Within r2SCAN+rVV10, Sr$_{3}$CaRh (C222$_{1}$, orthorhombic) is found to have a layer spacing in the crystal of 7.29 Å and a shortest contact between layers of 4.25 Å.
SiBiP (P3m1, trigonal) was studied in r2SCAN+rVV10, where its layer spacing in the crystal equals 7.15 Å and its shortest contact between layers equals 3.94 Å.